crystal; space group; theory; remark; mixing energy relative to V and Ta in the Im-3m structure [meV per atom]
Ta1 V1; Pm-3m; DFT (PBE); doubtful: it includes the strain energy of another functional's geometry; 25.85